First-principles data

ThNiPb in F-43m by the RPA on the volume (on r2SCAN's orbitals) => equilibrium volume V0 within the random phase approximation (RPA) 24.04 A^3/atom
orthorhombic NiTh2C in Cmcm, No. 63 by the RPA on the volume (on r2SCAN's orbitals) => equilibrium volume V0 within the random phase approximation (RPA) 20.38 A^3/atom